DFT results

CeSiO4 (I41/amd), at 600 K by r2SCAN → median free path ℓ of the phonons that carry heat 16 nm, median speed of heat-carrying phonons 3.5 km s⁻¹, median lifetime of heat-carrying phonons 4.5 ps